We ran DFT (r2SCAN) on Sn4AuRb3 [Pmmn, orthorhombic] and found that its unit cell volume is 636.2 Å³ and its number of atoms in the cell is 16.

We ran revPBE+U on tetragonal TiPbO3 [P4mm, tetragonal] and found that its unit cell volume (5 atoms) is 74.37 Å³.

We ran HSE06+D3 on ZrGeSSe3 [Cmc21, orthorhombic] and found that its unit cell volume is 585.7 Å³, its number of atoms in the cell is 24 and its volume per atom is 24.41 Å³.

When vacancy-ordered double perovskite Cs2TeCl6 [Fm-3m, cubic] is calculated with PET-MAD-S 1.6 (machine-learned potential), the unit cell volume is 1173 Å³, the number of atoms in the cell is 36 and the volume per atom is 32.59 Å³.

We ran hybrid DFT (HSE06) on SiPb [Iba2, orthorhombic] and found that its unit cell volume (Z = 8) is 429.7 Å³.

When Co4ZrGe6 [I-42m, tetragonal] is calculated with r2SCAN+rVV10, the unit cell volume (Z = 2) is 320.0 Å³.

We ran DFT (r2SCAN) on Mg8ScY2 [C2/m, monoclinic] and found that its unit cell volume is 538.8 Å³ and its number of formula units Z is 2.

When double perovskite WNiBa2O6 is calculated with r2SCAN+rVV10, the unit cell volume is 519.6 Å³ and the number of formula units Z is 4.

When NiAu2Ba [R-3m, rhombohedral] is calculated with r2SCAN+rVV10+SOC, the unit cell volume (hexagonal axes, Z = 3) is 282.0 Å³.

We ran DFT (r2SCAN) on MnRhP [Pnma] and found that its unit cell volume is 160.8 Å³ and its number of atoms in the cell is 12.

When CuAlS2 [Pmn21] is calculated with WC, the unit cell volume is 147.5 Å³ and the number of atoms in the cell is 8.

When AsSI [P3m1, trigonal] is calculated with PET-OMat-S+D3(BJ) (machine-learned potential), the unit cell volume is 78.93 Å³ and the number of formula units Z is 1.